Calculated properties

cubic In5Ni4Sn3 (P-43m, cubic)
functional: PBEsol+DMFT
electronic heat capacity coefficient γ: 8.09 mJ/(mol K²)

Hf3Ni2Si3Ge (Cm)
functional: PBEsol+DMFT
electronic heat capacity coefficient γ: 6.606 mJ/(mol K²)

orthorhombic CuRh (Amm2, orthorhombic)
functional: PBEsol+DMFT
electronic heat capacity coefficient γ: 8.408 mJ/(mol K²)

Ni2Ge2TeSe (P21), on the lattice of Pt2Ge2TeSe
functional: PBEsol+DMFT
electronic heat capacity coefficient γ: 4.848 mJ/(mol K²)

monoclinic Al6MoNb (C2/m, monoclinic)
functional: PBEsol+DMFT
electronic heat capacity coefficient γ: 17.856 mJ/(mol K²)

tetragonal AgAl12CuPt2Ru2 (I4mm, tetragonal)
functional: PBEsol+DMFT
electronic heat capacity coefficient γ: 12.83 mJ/(mol K²)

tetragonal AlCCo2Fe (P4/mmm, tetragonal)
functional: PBEsol+DMFT
electronic heat capacity coefficient γ: 20.870 mJ/(mol K²)

rhombohedral As3MoTaW (R3, rhombohedral)
functional: PBEsol+DMFT
electronic heat capacity coefficient γ: 8.934 mJ/(mol K²)

orthorhombic InMg2Rh (Cmcm, orthorhombic), +3.6% shear strain between [001] and [010]
functional: PBEsol+DMFT
electronic heat capacity coefficient γ: 4.432 mJ/(mol K²)

tetragonal NbPd2Ti3 (P4/mmm, tetragonal)
functional: PBEsol+DMFT
electronic heat capacity coefficient γ: 23.298 mJ/(mol K²)

tetragonal GeMo3Si2 (P4/mmm, tetragonal)
functional: PBEsol+DMFT
electronic heat capacity coefficient γ: 21.582 mJ/(mol K²)

HfMo2PtS8 (C2/m)
functional: PBEsol+DMFT
electronic heat capacity coefficient γ: 19.27 mJ/(mol K²)

hexagonal Ga3Pd2Sc3Si (P-62m, hexagonal), on the lattice of Sc3Pd2Al3Si
functional: PBEsol+DMFT
electronic heat capacity coefficient γ: 6.579 mJ/(mol K²)

Sc2Ni2Zn (Immm)
functional: PBEsol+DMFT
electronic heat capacity coefficient γ: 8.095 mJ/(mol K²)

hexagonal C2Fe3Ho (P6/mmm, hexagonal)
functional: PBEsol+DMFT
electronic heat capacity coefficient γ: 24.042 mJ/(mol K²)

trigonal BiCo3CuIn (P3m1, trigonal)
functional: PBEsol+DMFT
electronic heat capacity coefficient γ: 34.278 mJ/(mol K²)